MoCoB [Pnma] | DFT (r2SCAN) | ħω_max: 78 meV
InTi4S8 [R-3m] | DFT (r2SCAN) | centroid of the occupied S 3p PDOS (E_F = 0): -3.72 eV
SrRhCuSi2 [I-4m2] | DFT (r2SCAN) | ω_p: 5.01 eV | RMS Fermi velocity: 5.53 ×10⁵ m/s | interconnect figure of merit ρλ: 11.7 ×10⁻¹⁶ Ω m² | plasma frequency along the direction where it is lowest: 5.01 eV | ω_p,max: 5.02 eV | resistivity scaling figure of merit ρλ for the best axis: 11.0 ×10⁻¹⁶ Ω m²
K₄PbCl₆ [R3̄c] | r2SCAN+rVV10 | E_above_hull: 32 meV per atom | cohesive energy: 3.37 eV atom⁻¹ | ρ_calc: 2.91 g/cm3 | formation enthalpy with spin-orbit coupling: -2.015 eV atom⁻¹
NiBi2PtO6 [R3], neutral H interstitial, 30-atom cell | r2SCAN+rVV10 | net spin magnetic moment per cell: 5 μB | largest atomic spin magnetic moment: 1.640 μB
Li₄P₂S₆ [P3̄m1], S monovacancy, Wyck. 6i, x/a = 0.44, y/b = 0.56, z/c = 0.75 | r2SCAN with HSE06 band edges (remark: further charges may be stable) | double donor level (+2/+1) above E_v: 0.21 eV | double donor level (+2/+1) below E_c: 3.51 eV | donor level (+1/0) above E_v: 0.62 eV | donor level (+1/0) below E_c: 3.10 eV
Ca2SnTe3 [I4/mmm] | DFT (r2SCAN) | bulk elastic modulus: 41 GPa
Ba₂GeO₄ [P2₁/c] | DFT (r2SCAN) | average Bader volume of Ba: 26.2 Å3 | average Bader volume of Ge: 8.5 Å3 | average Bader volume of O: 18.7 Å3